Sr6Se5 (space group C2/m, No. 12) / r²SCAN+rVV10 / electron density of states mass 1.3 m_e / effective density of conduction states at 300 K 3.6e+19 per cm³ / distance to the next conduction band 0.44 eV / hole mass 3.6 m_e / hole density of states mass 8.3 m_e / effective density of valence states at 300 K 6e+20 per cm³